Calculated properties

Formula  Space group  System  Method  Remark  Result
Be5Te4S  I-4  -  DFT-HSE06  -  calculated lowest direct bandgap 3.15 eV
PdNiGe  P4/nmm  +0.5% uniaxial strain along [110]  DFT-PBEsol  without LO-TO splitting  top zone-centre optical mode 298 1/cm
La3Ru2Ga4  C2/m  -  DFT-r2SCAN  -  mean net atomic charge of La from Bader analysis 1.35 e; mean net atomic charge of Ru from Bader analysis -1.00 e; mean net atomic charge of Ga from Bader analysis -0.51 e
YbPtAuIn  F-43m  -  DFT-PBEsol  -  bulk modulus K 112 GPa
Al5As3Se3  Pmc21  -  r2SCAN+rVV10  -  V/N 24 A^3/atom
SrPd2In  P63/mmc  -  r2SCAN+SOC  -  DOS near EF (about ±0.2 eV) 0.462 states/eV per atom
Cs2UBr2Cl4  I4/mmm  -  r2SCAN+U  -  formation energy from the elements -2.2 eV atom⁻¹
Sr2H3I  P-3m1  -  DFT-r2SCAN  -  electronic dielectric constant 4.18; ionic dielectric constant 7.03; index of refraction 2.04; optical birefringence 0.039; reflectivity below the band gap 0.118; electronic polarizability 14.6 Å³ per formula unit